First-principles data

With r²SCAN+rVV10, we obtain for Hg3ZrSe2Cl6 (space group P-3m1) a field gradient Vzz (Zr) of 0.91 ×10²¹ V/m², a field gradient's asymmetry (Zr) of 0.00, a quadrupole coupling size (Zr) of 3.88 MHz, a highest NQR line (Zr) of 1.16 MHz, a field gradient Vzz (Se) of -11.0 ×10²¹ V/m² and a field gradient's asymmetry (Se) of 0.00.
Calculations on PbCo15(CO3)16 (space group R-3) with r²SCAN+U yield a largest atomic moment of 2.66 μB, a magnetisation of 0.05 T and a lead of parallel spins over the best other order of -6 meV per magnetic atom.
With r²SCAN+rVV10, we obtain for Bi1 In1 Se3 (space group R3m) a net moment of 0.00 μB/atom.
With HSE06, we obtain for Li1 Se8 Sr4 Tm3 (space group R3̄m) (remark: 4f levels left out) a computed band gap of 0.00 eV.
With r2SCAN, we obtain for Pd2 Sr1 Zr1 (space group P4/mmm) (-0.5% biaxial strain in the (001) plane) a lowest optical phonon at the zone centre (negative if imaginary) of 63.20 cm⁻¹.
With r2SCAN, we obtain for Co1 Cu1 Zr1 (space group Cmcm) an absorption of a small sphere in water (400 to 700 nm) of 13 μm²/μm³ and an absorption of a small sphere in water (700 to 1350 nm) of 4.3 μm²/μm³.
Calculations on CdZnTe2 (space group P3m1) with HSE06 + SOC yield a undoped conductivity over relaxation time (900 K) of 0.00060 ×10¹⁸ per Ω m s.
With HSE12s, we obtain for ZrTiPbS2 (space group Cmcm) a computed band gap of 0.00 eV.
Calculations on Al12 Ca1 O19 (space group P6₃mc) (at 300 K) with r2SCAN yield a median free path (heat carriers) of 2.7 nm, a median speed (heat carriers) of 2.7 km/s and a median lifetime (heat carriers) of 1.1 ps.
Calculations on As2 Ni1 O6 (space group P3̄1m) (at 600 K) with r²SCAN+U yield a lattice thermal conductivity of 10 W/(m K), an isotopically pure lattice thermal conductivity of 10 W/(m K), a lattice thermal conductivity in 100 nm grains of 7.3 W/(m K), a lattice thermal diffusivity of 2.6 mm²/s, an isochoric heat capacity of 3.80 MJ/(m³ K) and a heat capacity weighted anharmonic linewidth percent of frequency of 2.0.
With r²SCAN+rVV10, we obtain for Br12 Pb3 Tl5 (space group P6̄2m) a shear modulus of 5.3 GPa, a Young's modulus of 14.2 GPa, a Poisson ratio of 0.35, a density of 6.36 g/cm³, a hydrostatic bulk modulus of 16.3 GPa and a universal anisotropy index of 0.47.
Calculations on WNiRhIr (space group I-4m2) with r2SCAN yield a states at Fermi level with spin-orbit coupling of 0.82 per eV per atom and a cohesive energy with spin-orbit coupling of 6.18 eV/atom.
Calculations on Tb4N2Se3 (space group C2/m) with r2SCAN yield a rms displacement at 298 K (Se, a) of 0.085 Å, a rms displacement at 298 K (Se, b) of 0.077 Å and a rms displacement at 298 K (Se, c) of 0.088 Å.
With r2SCAN, we obtain for Ge1 S3 Sc6 Si2 (space group C2/m) a nearest neighbours (Sc–Si) of 2.67 Å, a nearest neighbours (Sc–S) of 2.68 Å and a nearest neighbours (Sc–Ge) of 2.69 Å.
With r²SCAN+rVV10, we obtain for Fe2 La1 O5 Sr1 (space group P4/mmm) a volume of 12.9 Å³/atom.
With r2SCAN, we obtain for Ca2 Pt3 Ru1 Si4 (space group P4̄m2) a shear modulus of 61.4 GPa, a Young's modulus of 161 GPa, a Poisson ratio of 0.31, a density of 8.54 g/cm³, a hydrostatic bulk modulus of 145 GPa and a universal anisotropy index of 0.08.
Calculations on NbRhGe (space group F-43m) with SevenNet-l3i5+D3(BJ) (machine-learned potential) yield a lowest optical phonon at the zone centre (negative if imaginary) of 174.3 cm⁻¹.
Calculations on La1 Ni4 Zn2 (space group I4/mmm) with r2SCAN yield an energy of formation of -0.21 eV/atom.
With HSE06, we obtain for Mn1 Ni5 (space group Cmmm) a volume of 11.5 Å³/atom.
With r²SCAN+U, we obtain for Ba4 Co1 Nb1 O8 (space group Cmmm) a rms displacement at 298 K (Ba, a) of 0.086 Å, a rms displacement at 298 K (Ba, b) of 0.074 Å, a rms displacement at 298 K (Ba, c) of 0.086 Å, a rms displacement at 298 K (Co, a) of 0.072 Å, a rms displacement at 298 K (Co, b) of 0.071 Å and a rms displacement at 298 K (Co, c) of 0.072 Å.
With r²SCAN + SOC, we obtain for Au1 Ir1 O8 S2 (space group C2/m) a r2SCAN gap with the coupling of 1.78 eV.
With r²SCAN shifted to the HSE06 gap, we obtain for O14 P5 Tm1 (space group C2/c) (remark: 4f levels left out) an onset of direct absorption at 1 per μm of 8.43 eV, a computed onset above band gap of 0.94 eV, an onset of direct absorption at 10 per μm of 8.97 eV, a direct absorption at 589 nm of 0.00 per μm and an efficiency of an ideal solar cell 0.5 μm thick by direct absorption of 0.0 %.
Calculations on (HfO₂)₀.₈₂₄(Al₂O₃)₀.₁₇₆ glass with r²SCAN+rVV10 (remark: a learned potential made the glass) yield a density of 8.04 g/cm³.
Calculations on Ag5 Mg4 Y1 (space group P4/mmm) with r2SCAN yield a reflectance (450 nm) of 73 %, a reflectance (550 nm) of 62 %, a reflectance (633 nm) of 68 % and a reflectance (650 nm) of 70 %.
With r²SCAN+D3(BJ), we obtain for Hf1 S2 Te2 W1 (space group P3̄m1) (at 3 GPa) a lattice constant a of 3.280 Å, a lattice constant c of 27.07 Å, a density of 8.975 g/cm³, a mean distance to the nearest neighbour of 2.655 Å, a shortest distance from Hf to its first shell of neighbours of 2.883 Å and a longest distance from Hf to its first shell of neighbours of 2.884 Å.
With r2SCAN, we obtain for As4 Rh4 Zr3 (space group Pm) an electrons per atom (filled shells, As 4p) of 3.6 and a band centre from the Fermi level (filled shells, As 4p) of -4.32 eV.
With r2SCAN, we obtain for a (211)-oriented surface of B3 Li1 N6 Sr4 (space group Im3̄m) (top layer half a plane of N, then half a plane of Sr₂B₂, N, half a plane of N and LiSr₂B) an outer atoms move out from slab middle (N) of -0.89 Å.
With r²SCAN with the coupling to phonons, we obtain for Y2SbSe (space group Pmmn) a Sommerfeld coefficient γ in r2SCAN of 4.73 mJ/(mol K²).
With PBEsol, we obtain for Al1 Ga1 In2 Se4 (space group P1) (-0.8% biaxial strain in the (010) plane) a hole mass (harmonic mean over directions) of 0.298 m_e, an energy relative to the unstrained cell of 0.624 meV/atom and a mean in-plane stress, positive in tension of -0.451 GPa.
With r²SCAN+DMFT at 600 K with J = 1.05 eV and a fixed double counting, we obtain for D019 Fe₃Ge (space group P6₃/mmc) (j: 1.05, double counting: fixed, bands: r2scan, kelvin: 600) a resistivity's change with a tenth of the assumed scattering rate of 3 %, a paramagnet's power factor at 600 K by DMFT of 0.2 μW/(cm K²) and a paramagnet's electronic thermal conductivity at 600 K by DMFT of 10.0 W/(m K).
With HSE06, we obtain for L10 NbIr (-1.6% biaxial strain in the (110) plane) a density of states within about 0.2 eV of the Fermi level of 0.650 states/eV per atom, a mean Fermi velocity of 7.366 10⁵ m/s, an energy relative to the unstrained cell of 11.62 meV/atom and a mean in-plane stress, positive in tension of -7.528 GPa.
With r²SCAN with HSE06 band edges, we obtain for an Oᵢ center in Ga4 O9 Sr3 (space group P1̄) (remark: further charges may be stable) a zero phonon line (hole capture at charge -2) of 2.58 eV.